Computed values

compound; symmetry; method; electron density of states mass [m_e]; effective density of conduction states at 300 K [per cm³]; distance to the next conduction band [eV]; hole mass [m_e]; hole density of states mass [m_e]; effective density of valence states at 300 K [per cm³]
C3H10CdCl3N; Pnma; r2SCAN+rVV10; 0.84; 1.9e+19; 0.22; 6.8; 5.2; 2.9e+20